Computed values

According to PBEsol, LiBa4CuC2O10 (No. 121) has a lowest optical phonon at the zone centre (negative if imaginary) of 56.83 cm⁻¹, a mean electronic relative permittivity of 4.042 and a long-wavelength refractive index (mean over directions) of 2.010.

At the PET-OMat-S+D3(BJ) (machine-learned potential) level, Li4CaP2 (No. 166) shows a lowest optical phonon at the zone centre (negative if imaginary) of 159.5 cm⁻¹, a mean lattice thermal conductivity at 300 K of 4.527 W/(m K), a lattice thermal conductivity across the c axis at 300 K of 4.738 W/(m K), a lattice thermal conductivity along the c axis at 300 K of 4.105 W/(m K) and a mean lattice thermal conductivity at 300 K with a single isotope of each element of 4.579 W/(m K).

According to EAM (force field), Mo3Ag (No. 71) (remark: doubtful: it relaxed to a cell whose proportions differ from the given one's by over 8%) has a lowest optical phonon at the zone centre (negative if imaginary) of 124.5 cm⁻¹.

According to rVV10, Ga2Se2Te (R-3m) has a lowest optical phonon at the zone centre (negative if imaginary) of -47.37 cm⁻¹.

At the r²SCAN level, CuCdAlS3 (No. 8) (+1% biaxial strain parallel to (001)) shows a lowest optical phonon at the zone centre (negative if imaginary) of 60.92 cm⁻¹.

According to PET-MAD-S 1.6 (machine-learned potential), InGa5P3Sb3 (No. 156) has a lowest optical phonon at the zone centre (negative if imaginary) of 27.97 cm⁻¹.

According to HSE06, SrIn5 (P6/mmm) has a lowest optical phonon at the zone centre (negative if imaginary) of 39.17 cm⁻¹.

According to SevenNet-l3i5 (machine-learned potential), Ta3Hg (No. 223) has a lowest optical phonon at the zone centre (negative if imaginary) of -43.29 cm⁻¹.